{"formula": "rhombohedral GaCrV₃Se₈", "sg": "R3m, #160", "case": "300 K", "xc": "r2SCAN meta-GGA", "lattice thermal conductivity within one 100 nm grain (a) [W/(m K)]": 3.0, "lattice thermal conductivity within one 100 nm grain (b) [W/(m K)]": 3.0, "lattice thermal conductivity within one 100 nm grain (c) [W/(m K)]": 2.9}
{"formula": "P4/mmm MnPt(110) on P-4m2 CdZnTe2(100) [zincblende (110)]", "xc": "r2SCAN+rVV10", "remark": "this method failed a lab check: work of separation", "work of separation [J/m²]": 1.59}
{"formula": "rhombohedral Ba₂BiSbO₆", "sg": "R3̄, #148", "xc": "r2SCAN meta-GGA", "vibrational free energy (50 K) [meV/atom]": 47, "vibrational free energy (100 K) [meV/atom]": 44, "vibrational free energy (200 K) [meV/atom]": 28, "vibrational free energy (298 K) [meV/atom]": 2, "vibrational free energy (600 K) [meV/atom]": -114, "vibrational free energy (1000 K) [meV/atom]": -326}
{"formula": "Mn5Fe3", "sg": "Cmmm", "xc": "DFT (PBEsol)", "remark": "doubtful", "lowest optical phonon at the zone centre (negative if imaginary) [cm⁻¹]": 169.9}
{"formula": "Hf₂Ga₃ in contact with GaN (0001̄)", "xc": "r2SCAN meta-GGA", "interface energy [J/m²]": 0.53}
{"formula": "rhombohedral LuWC₂", "sg": "R3̄m, #166", "xc": "r2SCAN meta-GGA", "bulk modulus [GPa]": 257}
{"formula": "orthorhombic Sm(OH)₂Cl", "sg": "Pnma, #62", "case": "300 K", "xc": "r2SCAN meta-GGA", "median speed (heat carriers along the worst direction) [km/s]": 1.8, "median lifetime (heat carriers along the worst direction) [ps]": 22}
{"formula": "hexagonal BaSrPt₈B₂", "sg": "P6/mmm, #191", "xc": "r2SCAN meta-GGA", "field gradient Vzz (Ba) [×10²¹ V/m²]": 15.2, "field gradient's asymmetry (Ba)": 0.00, "quadrupole coupling size (Ba) [MHz]": 86.9, "highest NQR line (Ba) [MHz]": 43.4, "field gradient Vzz (Sr) [×10²¹ V/m²]": 8.51, "field gradient's asymmetry (Sr)": 0.00}
{"formula": "monoclinic CdHgZn₂Te₄", "sg": "Cm, #8", "xc": "DFT (PBEsol)", "volume [Å³/atom]": 30.9}
{"formula": "monoclinic Ba(BrO₃)₂·H₂O", "sg": "C2/c, #15", "xc": "r2SCAN meta-GGA", "mean Bader charge (Ba) [e]": 1.72, "mean Bader charge (H) [e]": 0.62, "mean Bader charge (Br) [e]": 2.13, "mean Bader charge (O) [e]": -1.03}
{"formula": "orthorhombic Cs₂KCoF₆(101) slab", "sg": "Immm, #71", "case": "a half-occupied layer of K termination above Cs", "xc": "r2SCAN+U", "surface energy [J/m2]": 0.37}
{"formula": "Mg2Pd3Ag", "sg": "P-3m1", "xc": "r2SCAN meta-GGA", "reflectance (450 nm) [%]": 55, "reflectance (550 nm) [%]": 59, "reflectance (633 nm) [%]": 61, "reflectance (650 nm) [%]": 62}
{"formula": "rhombohedral ordered Hg₀.₂Cd₀.₈S", "sg": "R3m, #160", "xc": "r2SCAN+rVV10", "percent change of axes for 1 percent of volume (a)": 0.33, "percent change of axes for 1 percent of volume (c)": 0.34}
{"formula": "cubic Au₇Ga", "sg": "Fm3̄m, #225", "xc": "r2SCAN meta-GGA", "mean Bader basin volume (Au) [Å³]": 17.9, "mean Bader basin volume (Ga) [Å³]": 13.3}
{"formula": "orthorhombic MgFeP", "sg": "Pnma, #62", "xc": "r2SCAN meta-GGA", "mean spins with what they induce (Fe) [μB]": 2.56}
{"formula": "orthorhombic Y(CO₃)(OH)", "xc": "r2SCAN meta-GGA", "volume [Å³/atom]": 10.2}
{"formula": "enargite-type Cu₃SbS₄", "case": "Sbᵢ", "xc": "r2SCAN with HSE06 band edges", "remark": "further charges may be stable", "transition level above valence band (+2/+1) [eV]": 0.40, "transition level below conduction band (+2/+1) [eV]": 0.07}
{"formula": "monoclinic AlB₂N₃", "sg": "Cm, #8", "case": "at p = 5 GPa", "xc": "rev-vdW-DF2", "lowest optical phonon at the zone centre (negative if imaginary) [cm⁻¹]": 148.1, "mean lattice thermal conductivity at 300 K [W/(m K)]": 164.2, "mean lattice thermal conductivity at 300 K with a single isotope of each element [W/(m K)]": 171.5}
{"formula": "tetragonal tricopper silicide", "sg": "I4/mmm, #139", "xc": "r2SCAN meta-GGA", "field gradient Vzz (Si) [×10²¹ V/m²]": 0.51, "field gradient's asymmetry (Si)": 0.00}
{"formula": "monoclinic V₃WSe₈", "sg": "Cm, #8", "xc": "r2SCAN+rVV10", "largest spin moment within a sphere [μB]": 1.13}
{"formula": "orthorhombic Ac₂MnCrO₆", "sg": "Cmmm, #65", "xc": "r2SCAN+U", "resistivity times mean free path along worst axis [×10⁻¹⁶ Ω m²]": 452}
{"formula": "cubic MgAuPdZn", "sg": "F4̄3m, #216", "xc": "DFT (PBEsol)", "lowest optical phonon at the zone centre (negative if imaginary) [cm⁻¹]": 96.19}
{"formula": "orthorhombic AsPO₅", "sg": "P2₁2₁2₁, #19", "case": "negative charge carriers (e⁻)", "xc": "HSE06 with spin–orbit coupling", "Seebeck coefficient at 300 K (doping 1e+18 per cm³) [μV/K]": -404, "Seebeck coefficient at 300 K (doping 1e+19 per cm³) [μV/K]": -214, "Seebeck coefficient at 300 K (doping 1e+20 per cm³) [μV/K]": -68}
{"formula": "tetragonal Ba₂ZnN₂", "sg": "I4/mmm, #139", "case": "Al_Zn, growth conditions giving the lowest defect formation energy", "xc": "r2SCAN with HSE06 band edges", "formation energy with Fermi level at valence band top (charge +1) [eV]": 0.68, "formation energy with Fermi level at valence band top (charge 0) [eV]": 1.66, "formation energy with Fermi level at valence band top (charge -1) [eV]": 3.04}